Q: What does HSE06 + spin-orbit coupling give for stannite SnHgCu2S4?
A: The CBM effective mass is 0.13 m₀.

Task: estimate the DFT-r2SCAN result for CdInAsS (R3m).
Answer: CBM effective mass 0.06 m₀

Task: estimate the TASK result for YInSbAsO8 (I-4m2).
Answer: CBM effective mass 0.40 m₀

Q: What does r2SCAN+rVV10 give for MnY3K3S8 (R-3m)?
A: The CBM effective mass is 1.30 m₀.

Q: What does r2SCAN+rVV10 give for C5H5ClN2 (P2_1/c)?
A: The CBM effective mass is 7.60 m₀.

Q: What does r2SCAN+U give for CrGeNbO6 (P4_2nm)?
A: The CBM effective mass is 2.40 m₀.

Task: estimate the r2SCAN+rVV10 result for ZrMgBa2Se5 (Cmc2_1).
Answer: CBM effective mass 0.59 m₀

Q: What does r2SCAN+rVV10 give for FrGeCl3 (R3m)?
A: The CBM effective mass is 0.58 m₀.